compound  symmetry  theory  field gradient Vzz (V) [×10²¹ V/m²]  field gradient's asymmetry (V)  quadrupole coupling size (V) [MHz]  highest NQR line (V) [MHz]  field gradient Vzz (Fe) [×10²¹ V/m²]  field gradient's asymmetry (Fe)
VFeZn<sub>2</sub>  I4/mmm  r2SCAN meta-GGA  -2.04  0.00  2.57  0.550  1.98  0.00